Calculated properties

Compound; Space group; Case; Functional; Remark; Result
HfPtCo2Ni2; P-4m2; 2 + 2 superlattice; SevenNet-0 (machine-learned potential); -; "arithmetic mean of the Voigt and Reuss shear moduli 57.97 GPa; polycrystalline Young's modulus (Hill) 157.8 GPa; Poisson's ratio (Hill) 0.362; v_L (polycrystal) 4.514 km s⁻¹; polycrystalline transverse sound velocity 2.102 km s⁻¹; Debye temperature from elastic constants 300.9 K"
SnIn6; #148; -; DFT (r2SCAN); -; "400–700 nm absorption cross section per volume of a sphere in water in the small-particle limit 4.7 μm²/μm³; 700–1350 nm absorption cross section per volume of a sphere in water in the small-particle limit 1.5 μm²/μm³"
rutile GeO2; -; W diffusing interstitially, 3+ charge state, unpaired electrons: 1; hybrid DFT (HSE06); -; migration barrier along [0 0 1] 2.39 eV
MgCaGe; #62; Li-on-Ca substitution; hybrid DFT (HSE06); -; "E(1-/0) - E_VBM 0.00 eV; E_CBM - E(1-/0) 0.29 eV"
AgIn; P21/m; -; DFT (r2SCAN); -; "reflectance at 450 nm 81 %; reflectance at 550 nm 78 %; reflectance at 633 nm 79 %; reflectance at 650 nm 79 %"
TiMn3Ba4O12; #166; -; r2SCAN+U; -; "shear elastic modulus 75.3 GPa; elastic modulus (E) 191 GPa; Poisson's ratio 0.27; density 6.15 g cm⁻³; incompressibility K 135 GPa; universal elastic anisotropy index 0.44"
Hf4CuS8; #216; -; DFT (r2SCAN); -; "shear elastic modulus 35.3 GPa; elastic modulus (E) 90.6 GPa; Poisson's ratio 0.29; density 6.24 g cm⁻³; incompressibility K 70.3 GPa; universal elastic anisotropy index 0.24"
Fe17Ho2C3; #166; -; DFT (r2SCAN); -; "d_NN(Fe–C) 1.88 angstrom; NN Fe–Fe separation 2.42 angstrom; d_NN(Ho–C) 2.51 angstrom"
monazite-type BiPO4; -; Li interstitial defect, in the growth that favours it most; r2SCAN with HSE06 band edges; further charges may be stable; defect formation energy at mid-gap 0.25 eV
Mo2WV; #123; -; DFT (r2SCAN); -; "Bader volume averaged over V sites 10.7 Å^3; Bader volume averaged over W sites 16.9 Å^3; Bader volume averaged over Mo sites 16.4 Å^3"
Ca2PtGa3; P63/mmc; -; DFT (r2SCAN); -; computed energy gap including spin-orbit interaction 0.00 eV
TiZnN2; #156; -; hybrid DFT (HSE06); -; ΔE_f -0.92 eV per atom